{"compound": "GaHSnSr", "space_group": "P3m1", "method": "r²SCAN", "ΔHf [eV/atom]": -0.56}
{"compound": "Li5Mg4SiAs3", "space_group": "P-43m", "method": "r²SCAN", "ΔHf [eV/atom]": -0.66}
{"compound": "NbSn2", "space_group": "Fddd", "method": "r2SCAN+rVV10", "ΔHf [eV/atom]": -0.16}
{"compound": "thorium hexaboride (ThB6)", "space_group": "Pm-3m", "method": "r²SCAN", "ΔHf [eV/atom]": -0.53, "expt.": "formation enthalpy = -66 kcal/mol (cubic, D2_1 type, 298 K)"}
{"compound": "In3N2P", "space_group": "P3m1", "method": "r²SCAN", "ΔHf [eV/atom]": -0.02}
{"compound": "triclinic magnesium pyroborate", "method": "r2SCAN+rVV10", "ΔHf [eV/atom]": -2.89}
{"compound": "Br2F2Pt", "space_group": "Cmmm", "method": "r2SCAN+rVV10", "ΔHf [eV/atom]": -0.95}
{"compound": "LiNbRhTl", "space_group": "F-43m", "method": "r²SCAN", "ΔHf [eV/atom]": -0.22}
{"compound": "Au2GaScSi", "space_group": "I4mm", "method": "r²SCAN", "ΔHf [eV/atom]": -0.43}
{"compound": "Fe2NNa3O3", "space_group": "P21", "method": "r²SCAN", "ΔHf [eV/atom]": -1.24}
{"compound": "lead(II) thiocyanate (Pb(SCN)2)", "space_group": "Pm", "method": "r²SCAN", "ΔHf [eV/atom]": 0.09, "expt.": "Pb(SCN)2 (C2/c): formation enthalpy = 115.06 kJ/mol"}
{"compound": "AcCu3O6Sr2", "space_group": "C2/m", "method": "r2SCAN+rVV10", "ΔHf [eV/atom]": -2.15}